cubic NiLiAs in F-43m, #216; r²SCAN; conventional cell volume 168.3 Å³; number of formula units Z 4